Simulation summary

Ca3Pd2Sb4 in C2/m / r2SCAN+rVV10 / states at Fermi level with spin-orbit coupling: 0.42 per eV per atom
AuNpO2(TeO3)2 in C2/m / r2SCAN+rVV10 / effective density of valence states at 300 K: 1.1e+21 per cm³ / distance to the next valence band: 0.02 eV
Zr2TaMo in #99 / r2SCAN / colour CIELAB (L*): 79 / colour CIELAB (a*): 0.00 / colour CIELAB (b*): 1 / colour CIELAB (C*): 1
Y4Mg3Rh2 in P2/m / r2SCAN / field gradient Vzz (Rh): 9.33 ×10²¹ V/m² / field gradient's asymmetry (Rh): 0.77
BaGe2O5 in Cmce / strained cells' stresses (r2SCAN+rVV10) / longitudinal modulus, as AMSET was given it: 212 GPa
In3Ga2Al2P7 in #160 / PBEsol (remark: without LO-TO splitting) / highest zone-center phonon frequency: 454 cm⁻¹
amorphous Si50K29P21 oxide / r2SCAN+rVV10 (remark: a learned potential made the glass) / density: 2.36 g/cm³
La7Mg in #225 / r2SCAN / plasma frequency: 2.95 eV / rms Fermi velocity: 3.29 ×10⁵ m/s / resistivity times mean free path: 20.1 ×10⁻¹⁶ Ω m²
Ru(0001) on TaP(001), coincidence cell 2 / r2SCAN+rVV10 / shortest distance across: 2.59 Å / contact potential: 0.620 eV
GeAsSe in C2/m, (100) surface / r2SCAN+rVV10 / surface ionization energy: 4.97 eV
AgCuGa2Te3S in #8, +3% (001) biaxial strain, out-of-plane dimension fixed / PBEsol / energy relative to the unstrained cell: 16.51 meV/atom / mean in-plane stress, positive in tension: 3.184 GPa
CoBO3 in P-1 / HSE06 / sizes of the largest moments within atomic spheres (Co): 2.92 μB / sizes of the largest moments within atomic spheres (O): 0.20 μB